Sr2ZnTeO6 (C2/m) by r²SCAN -> band center of the strongest IR absorption 642 cm⁻¹, absolute infrared intensity of the most intense band 842 km/mol, sum of IR intensities 6492 km/mol, maximum polar-mode LO frequency ωLO 738 cm⁻¹
PbZrO3 (Cm) by r²SCAN -> band center of the strongest IR absorption 215 cm⁻¹, absolute infrared intensity of the most intense band 1051 km/mol, sum of IR intensities 6895 km/mol, maximum polar-mode LO frequency ωLO 760 cm⁻¹
CrPS4 (C2/m) by r2SCAN+rVV10 and PBEsol+U -> band center of the strongest IR absorption 503 cm⁻¹, absolute infrared intensity of the most intense band 662 km/mol, sum of IR intensities 1944 km/mol, maximum polar-mode LO frequency ωLO 618 cm⁻¹
In2O3 (Pbca) by r²SCAN -> band center of the strongest IR absorption 286 cm⁻¹, absolute infrared intensity of the most intense band 554 km/mol, sum of IR intensities 3412 km/mol, maximum polar-mode LO frequency ωLO 614 cm⁻¹